DFT results

When cubic Sr<sub>2</sub>TiPbO<sub>6</sub> (Fm-3m, no. 225) is calculated with DFT (PBE), the unit cell volume (40 atoms) is 554.4 Å³.
When orthorhombic PbCdSnTe<sub>3</sub> (Imm2, no. 44) is calculated with r2SCAN meta-GGA, the unit cell volume is 381.7 Å³ and the number of formula units Z is 2.
We ran PET-OMAD-S (machine-learned potential) on monoclinic Au<sub>7</sub>In<sub>2</sub>Ga<sub>2</sub> (C2/m, no. 12) and found that its unit cell volume (Z = 2) is 424.4 Å³ and its volume per atom is 19.29 Å³.
We ran rigid-ion Morse (force field) on triclinic Ca<sub>2</sub>SiGe<sub>3</sub>O<sub>10</sub> (P-1, no. 2) and found that its unit cell volume is 183.8 Å³, its number of formula units Z is 1 and its volume per atom is 11.49 Å³.
We ran r2SCAN+rVV10 on monoclinic Bi<sub>2</sub>SiS<sub>5</sub> (P2<sub>1</sub>/c, no. 14) and found that its unit cell volume is 849.0 Å³ and its number of formula units Z is 4.
When cubic B<sub>4</sub>SbP<sub>3</sub> (P-43m, no. 215) is calculated with DFT-LDA, the unit cell volume is 101.5 Å³, the number of atoms in the cell is 8 and the volume per atom is 12.68 Å³.
When tetragonal TiAu<sub>3</sub> (I4/mmm, no. 139) is calculated with DFT (PBEsol), the unit cell volume is 132.5 Å³ and the number of formula units Z is 2.
When orthorhombic TiW (Pmmn, no. 59) is calculated with EAM (force field) (remark: doubtful: it relaxed to a cell whose proportions differ from the given one's by over 8%), the unit cell volume (Z = 2) is 70.42 Å³ and the volume per atom is 17.60 Å³.